Calculated properties

Q: What does r²SCAN give for the (102) surface plane of Pt5SiSb in P4/mmm, no. 123?
A: The surface energy is 1.10 J/m^2.

Q: What does r2SCAN+rVV10 give for the (110) surface of Li5RhPd4In6 in F-43m?
A: The surface energy is 1.05 J/m^2.

Q: What does r²SCAN give for the (111) surface plane of fcc Cu?
A: The surface energy is 1.59 J/m^2.
In experiments on Cu (Fm-3m), the mean surface energy is 1.65 J/m² (solid-vapour).

Task: estimate the HISS result for the (001) surface plane of scandium iron arsenide (ScFe4As2) in P42/mnm, no. 136 (9.3 Å thick) (remark: doubtful: it includes the strain energy of another functional's geometry).
Answer: surface energy 0.78 J/m^2

Task: estimate the r²SCAN result for the (110) surface plane of Ta3O6N in Cm, no. 8.
Answer: surface energy 1.08 J/m^2

Task: estimate the r2SCAN+rVV10 result for the (130) surface of Ba3Bi2O in Cmcm.
Answer: surface energy 0.50 J/m^2

Task: estimate the r²SCAN result for the (310) surface plane of rutile FeO2.
Answer: surface energy 0.60 J/m^2

Q: What does r2SCAN+rVV10 give for the (101) surface plane of barium samarium selenide (BaSm2Se4) in Pnma, no. 62?
A: The surface energy is 0.75 J/m^2.

Task: estimate the r²SCAN result for the (311) surface plane of Ti-Au-In compound TiAuIn in F-43m, no. 216 (remark: may be polar).
Answer: surface energy 1.54 J/m^2

Task: estimate the r²SCAN result for the (110) surface plane of aluminum iridium oxide (Al2IrO6) in P42/mnm, no. 136 (O (out of 3 O) termination above 2 O (out of 3 O) and Al4Ir2O6).
Answer: surface energy 1.00 J/m^2

Q: What does r2SCAN+U give for the (201) surface of FeSbO3 in Pnma (remark: perhaps lowered by a distortion)?
A: The surface energy is 0.26 J/m^2.

Q: What does GGA-PBEsol give for the (010) surface of InAlS2 in Ima2 (9.0 Å film)?
A: The surface energy is 0.31 J/m^2.

Q: What does HSE give for the (11-20) surface plane of ordered Mg0.4Zn0.6S0.8Te0.2 in R3m, no. 160 (5.9 Å thick)?
A: The surface energy is 0.36 J/m^2.

Task: estimate the SOGGA result for the (101) surface of Au4Cu in I4/mmm (5.7 Å film) (remark: doubtful: it includes the strain energy of another functional's geometry).
Answer: surface energy 1.20 J/m^2
In experiments on Cu0.2Au0.8 (alloy), the mean surface energy is 1.14 J/m² (1123 K).

Task: estimate the r²SCAN result for the (01-18) surface plane of Y2ThO4ClF in P-3m1, no. 164.
Answer: surface energy 0.54 J/m^2

Task: estimate the r2SCAN+rVV10 result for the (021) surface plane of potassium tin telluride (K2SnTe2) in Cmc21, no. 36.
Answer: surface energy 0.29 J/m^2

Q: What does r²SCAN give for the (101) surface plane of cobalt phosphide (Co3P) in P4/nmm, no. 129?
A: The surface energy is 2.18 J/m^2.

Task: estimate the r²SCAN result for the (001) surface plane of barium rhodium boride (BaRh2B2) in I4/mmm, no. 139.
Answer: surface energy 0.87 J/m^2

Task: estimate the r²SCAN result for the (130) surface plane of Sc-Ni-Zn compound Sc3Ni3Zn in Cmcm, no. 63 (spin polarisation off).
Answer: surface energy 1.55 J/m^2

Q: What does r²SCAN give for the (100) surface of Sr2IrNbO6 in C2/m?
A: The surface energy is 1.42 J/m^2.

Task: estimate the r²SCAN result for the (210) surface of HfCoSi in Pnma.
Answer: surface energy 2.28 J/m^2

Q: What does r²SCAN give for the (011) surface plane of ordered W0.75Mo0.25 in Immm, no. 71 (half a layer of Mo termination above W)?
A: The surface energy is 3.83 J/m^2.

Q: What does r²SCAN give for the (0001) surface plane of C40 VSi2 in P6222, no. 180?
A: The surface energy is 2.08 J/m^2.

Task: estimate the r²SCAN result for the (110) surface of Li3PaS4 in P2/c.
Answer: surface energy 0.44 J/m^2

Task: estimate the r²SCAN result for the (100) surface plane of Pd-In compound Pd5In3 in Pbam, no. 55 (Pd termination above In).
Answer: surface energy 1.21 J/m^2

Task: estimate the r²SCAN result for the (02-1) surface plane of Ag4TeO5 in P-1, no. 2 (remark: may be polar).
Answer: surface energy 0.57 J/m^2

Q: What does r²SCAN give for the (010) surface of CrB2C2 in Pnnm?
A: The surface energy is 1.56 J/m^2.

Task: estimate the GGA-PBEsol result for the (001) surface plane of ordered Ta0.8Nb0.2C in I4/m, no. 87 (8.9 Å thick).
Answer: surface energy 1.80 J/m^2

Task: estimate the SG4 result for the (100) surface plane of Ti-Pd compound Ti5Pd in Cmmm, no. 65 (6.6 Å thick) (remark: doubtful: it includes the strain energy of another functional's geometry).
Answer: surface energy 2.03 J/m^2

Task: estimate the r²SCAN result for the (0001) surface of Mn5FeGe3 in P63/mcm.
Answer: surface energy 1.24 J/m^2

Task: estimate the r²SCAN result for the (110) surface of Al2AsP in Pmc21.
Answer: surface energy 0.83 J/m^2

Task: estimate the r²SCAN result for the (110) surface of Ta3Ge in P42/n.
Answer: surface energy 2.07 J/m^2